At the r2SCAN meta-GGA level, CdGe2MgP4 [I-4] shows an rms atomic displacement of magnesium per Cartesian direction at 0 K of 0.060 Å, an rms atomic displacement of cadmium per Cartesian direction at 0 K of 0.044 Å, an rms atomic displacement of germanium per Cartesian direction at 0 K of 0.041 Å and an rms atomic displacement of phosphorus per Cartesian direction at 0 K of 0.049 Å.